Simulation summary

CuRb2C3 (R3m)
functional: HSE06
conventional cell volume (hexagonal axes): 1033 Å³
number of atoms in the cell: 36

GaFe6Si (R-3m)
functional: PBEsol
conventional cell volume (hexagonal axes, 24 atoms): 263.1 Å³
volume per atom: 10.96 Å³

InZn2Hf3 (P4/mmm)
functional: r2SCAN
volume of the conventional unit cell: 113.4 Å³
number of atoms in the cell: 6

Ga2TeS (R-3m)
functional: vdW-DF-cx
cell volume V (hexagonal axes): 261.6 Å³
number of formula units Z: 3

Pb2Cs2O3 (R-3m)
functional: MACE-MPA-0 (machine-learned potential)
volume of the conventional unit cell (hexagonal axes, Z = 3): 622.2 Å³

AlGaNiO4 (Imma)
functional: r2SCAN
conventional cell volume (28 atoms): 269.6 Å³

TiAlLaBaO6 (R3)
functional: r2SCAN
conventional cell volume (hexagonal axes, 30 atoms): 354.3 Å³
volume per atom: 11.81 Å³

Mo2TeSe3 (P3m1)
functional: rev-vdW-DF2
volume of the conventional unit cell: 129.8 Å³
number of atoms in the cell: 6

Ba2MgZnN (P4/mmm)
functional: HSE12
cell volume: 138.1 Å³
number of atoms in the cell: 5
volume per atom: 27.62 Å³

Os3W2V3 (Pm)
functional: r2SCAN
conventional cell volume (16 atoms): 229.1 Å³

Zn2Be4As2Te3 (I-4m2)
functional: r2SCAN
unit cell volume: 447.9 Å³
number of atoms in the cell: 22

anhydrous magnesium oxalate (MgC2O4) (P21/c)
functional: HSE06
cell volume V (Z = 2): 145.2 Å³
volume per atom: 10.37 Å³

Bi6PbTe10 (R-3m)
functional: PET-MAD-S 1.6+D3(BJ) (machine-learned potential)
cell volume (hexagonal axes): 1780 Å³
number of atoms in the cell: 51
volume per atom: 34.90 Å³

GeSb2Se2Te2 (R-3m)
functional: LDA
unit-cell volume (hexagonal axes): 551.7 Å³
number of atoms in the cell: 21

Ta4ScHf (F-43m)
functional: r²SCAN+rVV10+SOC
unit cell volume: 479.2 Å³
number of atoms in the cell: 24
volume per atom: 19.97 Å³

tetragonal FeTe (P4/nmm)
functional: LDA
remark: doubtful: the cells may be in different spin or electronic states, so their differences needn't come from the stated change
volume of the unit cell: 79.91 Å³
number of formula units Z: 2

Ba2InNbO6 (Fm-3m)
functional: PBEsol
unit cell volume: 565.3 Å³
number of formula units Z: 4
volume per atom: 14.13 Å³

Co6Ba2P5 (I4/mmm)
functional: PBE
unit cell volume: 421.7 Å³
number of atoms in the cell: 26

W6Nb5Ta (Immm)
functional: r2SCAN
cell volume V (Z = 2): 402.7 Å³

Mo4C3 (Cmmm)
functional: PBEsol
cell volume V: 153.5 Å³
number of atoms in the cell: 14
volume per atom: 10.96 Å³

MnBe2La2O7 (P21212)
functional: r²SCAN+U
volume of the unit cell (24 atoms): 293.3 Å³
volume per atom: 12.22 Å³

ScY2As3 (P-3m1)
functional: r2SCAN
conventional cell volume (6 atoms): 139.7 Å³

HfSc2Y2La2RaO12 (P1)
functional: r2SCAN
unit cell volume (20 atoms): 279.6 Å³

IrAl2 (Pmmm)
functional: BEEF-vdW
cell volume: 86.94 Å³
number of atoms in the cell: 6